With r²SCAN, we obtain for LiLaTiO4 in P4/nmm (at 300 K) a lattice thermal conductivity (a) of 7.1 W/(m K), a lattice thermal conductivity (b) of 7.1 W/(m K) and a lattice thermal conductivity (c) of 4.7 W/(m K).
Calculations on 27R-SiC in R3m (at 300 K) with r²SCAN yield a lattice thermal conductivity (a) of 400 W/(m K), a lattice thermal conductivity (b) of 400 W/(m K) and a lattice thermal conductivity (c) of 300 W/(m K). In experiments on SiC (4H, P63mc), the thermal conductivity is 345 W/(m K) (single crystal, along c, 300 K, semi-insulating). In experiments on SiC (α, P63mc), the thermal conductivity is 490 W/(m K) (in the basal plane).
Calculations on CaSmCuO3Cl in P4/nmm (at 300 K) with r²SCAN yield a lattice thermal conductivity (a) of 4.4 W/(m K), a lattice thermal conductivity (b) of 4.4 W/(m K) and a lattice thermal conductivity (c) of 0.79 W/(m K).
With r²SCAN, we obtain for Ti2Ni2GaSb in #122 (absolute temperature 300 K) a lattice thermal conductivity of 13 W/(m K), an isotopically pure lattice thermal conductivity of 14 W/(m K), a lattice thermal conductivity in 100 nm grains of 7.2 W/(m K), a lattice thermal diffusivity of 5.6 mm²/s, an isochoric heat capacity of 2.36 MJ/(m³ K) and a heat capacity weighted anharmonic linewidth percent of frequency of 0.48.
Calculations on Ba3MgSb2O9 in #164 (absolute temperature 300 K) with r²SCAN yield a lattice thermal conductivity (a) of 5.8 W/(m K), a lattice thermal conductivity (b) of 5.8 W/(m K) and a lattice thermal conductivity (c) of 5.1 W/(m K).
Calculations on CuTi2O2(PO4)2 in P21/c (at 300 K) with r²SCAN yield a lattice thermal conductivity of 3.7 W/(m K), an isotopically pure lattice thermal conductivity of 3.7 W/(m K), a lattice thermal conductivity in 100 nm grains of 3.0 W/(m K), a lattice thermal diffusivity of 1.6 mm²/s, an isochoric heat capacity of 2.35 MJ/(m³ K) and a heat capacity weighted anharmonic linewidth percent of frequency of 2.2.
With r²SCAN, we obtain for YMoB4 in #55 (absolute temperature 600 K) a lattice thermal conductivity (a) of 17 W/(m K), a lattice thermal conductivity (b) of 15 W/(m K) and a lattice thermal conductivity (c) of 19 W/(m K).
Calculations on PtSc6O12 in R-3 (at 300 K) with r²SCAN yield a lattice thermal conductivity of 4.4 W/(m K), an isotopically pure lattice thermal conductivity of 4.4 W/(m K), a lattice thermal conductivity in 100 nm grains of 3.3 W/(m K), a lattice thermal diffusivity of 1.6 mm²/s, an isochoric heat capacity of 2.80 MJ/(m³ K) and a heat capacity weighted anharmonic linewidth percent of frequency of 3.0.
With r2SCAN+rVV10, we obtain for Ba2Ca2BiAsO in I4mm (at 600 K) a lattice thermal conductivity of 1.3 W/(m K), an isotopically pure lattice thermal conductivity of 1.3 W/(m K), a lattice thermal conductivity in 100 nm grains of 1.0 W/(m K), a lattice thermal diffusivity of 0.94 mm²/s, an isochoric heat capacity of 1.42 MJ/(m³ K) and a heat capacity weighted anharmonic linewidth percent of frequency of 6.7.
With r²SCAN, we obtain for Ba2B2O5 in P-1 (at 300 K) a lattice thermal conductivity of 1.4 W/(m K), an isotopically pure lattice thermal conductivity of 1.4 W/(m K), a lattice thermal conductivity in 100 nm grains of 1.2 W/(m K), a lattice thermal diffusivity of 0.80 mm²/s, an isochoric heat capacity of 1.78 MJ/(m³ K) and a heat capacity weighted anharmonic linewidth percent of frequency of 5.9.
With r2SCAN+U, we obtain for Ba3MnNb2O9 in #164 (absolute temperature 300 K) a lattice thermal conductivity of 3.6 W/(m K), an isotopically pure lattice thermal conductivity of 3.7 W/(m K), a lattice thermal conductivity in 100 nm grains of 2.9 W/(m K), a lattice thermal diffusivity of 1.5 mm²/s, an isochoric heat capacity of 2.43 MJ/(m³ K) and a heat capacity weighted anharmonic linewidth percent of frequency of 2.9.
Calculations on dmitryivanovite (CaAl2O4) (absolute temperature 600 K) with r²SCAN yield a lattice thermal conductivity of 2.0 W/(m K), an isotopically pure lattice thermal conductivity of 2.0 W/(m K), a lattice thermal conductivity in 100 nm grains of 1.9 W/(m K), a lattice thermal diffusivity of 0.67 mm²/s, an isochoric heat capacity of 2.96 MJ/(m³ K) and a heat capacity weighted anharmonic linewidth percent of frequency of 4.5.
With r²SCAN, we obtain for CaLa2S2F4 in #139 (absolute temperature 300 K) a lattice thermal conductivity of 3.8 W/(m K), an isotopically pure lattice thermal conductivity of 3.8 W/(m K), a lattice thermal conductivity in 100 nm grains of 2.8 W/(m K), a lattice thermal diffusivity of 1.7 mm²/s, an isochoric heat capacity of 2.18 MJ/(m³ K) and a heat capacity weighted anharmonic linewidth percent of frequency of 3.0.
Calculations on HoVO3 in #62 (absolute temperature 300 K) with r2SCAN+U yield a lattice thermal conductivity (a) of 7.2 W/(m K), a lattice thermal conductivity (b) of 6.3 W/(m K) and a lattice thermal conductivity (c) of 6.4 W/(m K).
With r²SCAN, we obtain for Ca3FeN3 in P63/m (at 300 K) a lattice thermal conductivity of 6.3 W/(m K), an isotopically pure lattice thermal conductivity of 6.4 W/(m K), a lattice thermal conductivity in 100 nm grains of 4.0 W/(m K), a lattice thermal diffusivity of 2.9 mm²/s, an isochoric heat capacity of 2.17 MJ/(m³ K) and a heat capacity weighted anharmonic linewidth percent of frequency of 2.0.
With r2SCAN+U, we obtain for MnUO4 in #74 (absolute temperature 600 K) a lattice thermal conductivity of 3.5 W/(m K), an isotopically pure lattice thermal conductivity of 3.5 W/(m K), a lattice thermal conductivity in 100 nm grains of 3.1 W/(m K), a lattice thermal diffusivity of 1.2 mm²/s, an isochoric heat capacity of 3.00 MJ/(m³ K) and a heat capacity weighted anharmonic linewidth percent of frequency of 6.3.